Calculated properties

Ta3Ni in P4/mmm
functional: EAM (force field)
lowest zone-centre optic mode frequency (negative when imaginary): 98.90 cm^-1

RbCaSbI6 in #149
functional: SG4
lowest zone-centre optic mode frequency (negative when imaginary): 14.80 cm^-1
average electronic part of the relative permittivity: 3.900
orientationally averaged refractive index in the long-wavelength limit: 1.975
signed birefringence (n_ε − n_ω): -0.239

Rb2LiTeH in #123
functional: DFT (PBEsol)
lowest zone-centre optic mode frequency (negative when imaginary): -462.1 cm^-1
average electronic part of the relative permittivity: 4.657
orientationally averaged refractive index in the long-wavelength limit: 2.158

TiNbMoCu in #216, (001) biaxial strain, ε = -1%
functional: DFT (PBEsol)
lowest zone-centre optic mode frequency (negative when imaginary): 169.0 cm^-1

IrNi4 in #71
functional: PET-OMat-S (machine-learned potential)
lowest zone-centre optic mode frequency (negative when imaginary): 101.3 cm^-1

CuCdGaS3 in #8, (001) biaxial strain, ε = -1.5%
functional: PET-OMAD-S (machine-learned potential)
lowest zone-centre optic mode frequency (negative when imaginary): 55.81 cm^-1

ScAlCl6 in #5
functional: optB88-vdW
lowest zone-centre optic mode frequency (negative when imaginary): 88.77 cm^-1

PtBiTe in #31
functional: DFT (r2SCAN)
lowest zone-centre optic mode frequency (negative when imaginary): 54.85 cm^-1

ordered Cd0.5Zn0.5Rh in #225
functional: PET-OMAD-S (machine-learned potential)
lowest zone-centre optic mode frequency (negative when imaginary): 152.6 cm^-1

GeSe2O6 in #14, (100) biaxial strain, ε = -1%
functional: DFT (PBEsol)
lowest zone-centre optic mode frequency (negative when imaginary): 78.56 cm^-1
average electronic part of the relative permittivity: 3.718
orientationally averaged refractive index in the long-wavelength limit: 1.928

Au2AgZn in P4/mmm, at 3 GPa
functional: DFT (PBEsol)
lowest zone-centre optic mode frequency (negative when imaginary): 69.78 cm^-1

antiperovskite Ti3InN, (001) biaxial strain, ε = -1%
functional: DFT (PBEsol)
lowest zone-centre optic mode frequency (negative when imaginary): 168.0 cm^-1